compound & space group & theory & result \\
\hline
CaMg$_3$Au$_4$ intermetallic & P4/mmm & r²SCAN & volume of the unit cell 152.8 Å³; number of atoms in the cell 8 \\
potassium zirconium nitride KZr$_2$N$_3$ & I4/mmm & r²SCAN & unit cell volume (12 atoms) 189.1 Å³ \\
rhodium niobium sulfide RhNb$_3$S$_6$ & P$\bar{1}$ & r²SCAN & cell volume V (Z = 1) 178.9 Å³ \\
In4PAs2Sb & R3m & r²SCAN & unit cell volume (hexagonal axes) 705.7 Å³; number of atoms in the cell 24 \\
Y3Fe2Zn & P4/mmm & r²SCAN & conventional cell volume 130.5 Å³; number of formula units Z 1 \\
CaAgSeCl & R-3m & r2SCAN+D3(BJ) & volume of the unit cell (hexagonal axes) 579.8 Å³; number of atoms in the cell 24 \\
lead zinc sulfide PbZnS$_2$ & P3m1 & rev-vdW-DF2 & cell volume 104.6 Å³; number of formula units Z 1 \\
barium ruthenium boride BaRu$_4$B$_4$ & P4$_2$/n & r²SCAN & unit cell volume (18 atoms) 235.3 Å³ \\
magnesium selenide MgSe & R3m & PET-OMat-S (machine-learned potential) & cell volume V (hexagonal axes, 30 atoms) 809.2 Å³ \\
gadolinium platinum silicide GdPt$_2$Si & Pnma & r²SCAN & cell volume 283.8 Å³; number of formula units Z 4; volume per atom 17.74 Å³ \\
calcium hafnium oxide CaHfO$_3$ & R3c & r²SCAN & unit cell volume (hexagonal axes) 390.0 Å³; number of formula units Z 6 \\
magnesium antimonide Mg$_3$Sb$_2$ & Pn$\bar{3}$m & r²SCAN & conventional cell volume 289.9 Å³; number of atoms in the cell 10 \\
actinium aluminum oxide AcAlO$_3$ & Pm$\bar{3}$m & r²SCAN & cell volume V 57.65 Å³; number of formula units Z 1 \\
potassium beryllium phosphide K$_4$BeP$_2$ & R$\bar{3}$m & r²SCAN & unit cell volume (hexagonal axes) 675.6 Å³; number of atoms in the cell 21; volume per atom 32.17 Å³ \\
francium bismuth antimonide Fr$_9$BiSb$_2$ & Immm & GGA-PBEsol & unit cell volume (24 atoms) 1200 Å³ \\
Ti$_8$Fe$_6$CoIr intermetallic & I4/mmm & GGA-PBEsol & unit cell volume 408.3 Å³; number of atoms in the cell 32 \\